DFT results

BaLa2O4 in Pnma, N on O's site, site 4c at 0.29 0.25 0.82, in the growth that favours it most by r2SCAN with HSE06 band edges -> E_form (EF at midgap) 1.34 eV
antiperovskite OSnSr3 in Pm-3m, No. 221, point defect B(Sn), in the growth environment that most promotes this defect by r2SCAN+rVV10 with HSE06 band edges -> E_form (EF at midgap) 3.03 eV
orthorhombic inverse perovskite Ca3OSi in Pnma, No. 62, point defect La(Ca), Wyckoff 4c, x = -0.0, y = 0.25, z = 0.04, in the chemical potential limit that most favors the defect by r2SCAN with HSE06 band edges (remark: further charges may be stable) -> E_form (EF at midgap) 0.44 eV
gurimite (barium orthovanadate), point defect N(O), Wyckoff 6c, x = 0, y = 0, z = 0.33, in the chemical potential limit that most favors the defect by r2SCAN with HSE06 band edges (remark: further charges may be stable) -> E_form (EF at midgap) 1.94 eV
SrIn2S4 in Fddd, N on S's site, site 32h at 0.01 0.0 0.16, in the growth that favours it most by r2SCAN+rVV10 with HSE06 band edges -> E_form (EF at midgap) 2.80 eV
antifluorite magnesium stannide in Fm-3m, No. 225, point defect Zn(Mg), in the growth environment that most promotes this defect by r2SCAN with HSE06 band edges -> E_form (EF at midgap) 0.47 eV
Ba2GeP2 in P21/c, Si on P's site, site 4e at 0.24 0.1 0.67, in the growth that favours it most by r2SCAN+rVV10 with HSE06 band edges -> E_form (EF at midgap) 1.65 eV
PtSe4Te in C2/m, No. 12, point defect As(Se), 4i site at (0.38, 0, 0.09), under the growth conditions most favorable for the defect by r2SCAN+rVV10 with HSE06 band edges -> E_form (EF at midgap) 0.45 eV
2H-tungsten diselenide, point defect Sb(W), in the growth environment that most promotes this defect by r2SCAN+rVV10 with HSE06 band edges -> E_form (EF at midgap) 3.26 eV
AlSbTeZn in R3m, No. 160, point defect Mg(Al), in the growth environment that most promotes this defect by r2SCAN+rVV10 with HSE06 band edges -> E_form (EF at midgap) 0.43 eV
CuS2Sc in P3m1, No. 156, point defect Cu(Sc), in the growth environment that most promotes this defect by r2SCAN with HSE06 band edges (remark: further charges may be stable) -> E_form (EF at midgap) -0.08 eV
BaBr6Th in Pmma, No. 51, point defect H(i), in the growth environment that most promotes this defect by r2SCAN+rVV10 with HSE06 band edges -> E_form (EF at midgap) 1.66 eV
AsBaFZn in P4/nmm, No. 129, point defect V(As), in the growth environment that most promotes this defect by r2SCAN with HSE06 band edges -> E_form (EF at midgap) 1.35 eV
Be3Te4Zn in P-43m, No. 215, point defect Zn(Te), in the growth environment that most promotes this defect by r2SCAN with HSE06 band edges -> E_form (EF at midgap) 3.49 eV
ZnAs2O4 in P21/c, interstitial O, in the growth that favours it most by r2SCAN+rVV10 with HSE06 band edges (remark: further charges may be stable) -> E_form (EF at midgap) 0.97 eV
NO3PSr2 in Pnma, No. 62, point defect Er(Sr), Wyckoff 4c, x = 0.01, y = 0.25, z = 0.2, in the chemical potential limit that most favors the defect by r2SCAN with HSE06 band edges (remark: further charges may be stable) -> E_form (EF at midgap) 0.81 eV